Calculated properties

| Formula | Symmetry | System | Method | Remark | Result |
|---|---|---|---|---|---|
| Hf4AuC2Sb | P-6m2 | - | r²SCAN | - | energy above the convex hull 50 meV/atom; energy of cohesion 6.63 eV atom⁻¹; D(EF) 0.56 per eV per atom; Sommerfeld constant without mass enhancement 10.64 mJ/(mol K²); ρ 13.03 g/cm3; energy of formation including the spin-orbit interaction -0.806 eV atom⁻¹ |
| CaGd2Cu2Al7 | R-3m | - | r²SCAN | - | energy above the convex hull 2 meV/atom; energy of cohesion 4.06 eV atom⁻¹; D(EF) 0.34 per eV per atom; Sommerfeld constant without mass enhancement 9.6 mJ/(mol K²); ρ 4.96 g/cm3 |
| Y3CS2 | C2/m | - | r²SCAN | - | energy above the convex hull 0.0 meV/atom; energy of cohesion 6.14 eV atom⁻¹; D(EF) 0.26 per eV per atom; Sommerfeld constant without mass enhancement 3.66 mJ/(mol K²); ρ 4.81 g/cm3 |
| amorphous In–Zn–Zr–O (31.7 at.% In, 4.4 at.% Zn, 4 at.% Zr and 59.9 at.% O) | - | - | r2SCAN+rVV10 | a learned potential made the glass | vibrational entropy (300 K) 2.69 k_B per atom; energy of zero-point motion 59.9 meV/atom |
| ordered Sn0.875Ge0.125O2 | Immm | - | r²SCAN | - | phonon entropy Sph(50 K) 2.1 J/(mol K); phonon entropy Sph(100 K) 10.8 J/(mol K); phonon entropy Sph(200 K) 32.4 J/(mol K); phonon entropy Sph(298 K) 51.6 J/(mol K); phonon entropy Sph(600 K) 95.4 J/(mol K); phonon entropy Sph(1000 K) 131.7 J/(mol K) |
| MoPt | Amm2 | - | PBEsol+DMFT | - | coefficient of the T-linear term in the electronic heat capacity 4.042 mJ/(mol K²) |
| Co4NiCu5 | P3m1 | - | PBEsol+DMFT | - | coefficient of the T-linear term in the electronic heat capacity 115.8 mJ/(mol K²) |
| SrPd2SnP | I4mm | +2.4% (001) biaxial strain, out-of-plane dimension fixed | PBEsol+DMFT | - | coefficient of the T-linear term in the electronic heat capacity 4.190 mJ/(mol K²) |